First-principles data

| Compound | Space group | Method | Result |
|---|---|---|---|
| Ca3SiO | Pm-3m | r²SCAN | volume of the unit cell 103.6 Å³; number of formula units Z 1; volume per atom 20.71 Å³ |
| Al3C | P21/c | r²SCAN | volume of the unit cell (Z = 16) 883.8 Å³ |
| Er₃O₂F₅ | No. 62 | r²SCAN | volume of the unit cell 497.2 Å³; number of formula units Z 4; volume per atom 12.43 Å³ |
| cesium scandium oxide (CsScO₂) | No. 166 | PBEsol | volume of the unit cell (hexagonal axes, 12 atoms) 189.5 Å³ |